Computed values

Formula	Symmetry	Method	Result
CaFe4O6	Cmcm, #63	r²SCAN+rVV10	shear modulus 77 GPa; Young's modulus 204 GPa
Rb4SnO4	P-1	r2SCAN meta-GGA	shear modulus 12.7 GPa; Young's modulus 33.8 GPa; Poisson ratio 0.33; density 4.29 g/cm³; hydrostatic bulk modulus 33.3 GPa; universal anisotropy index 0.82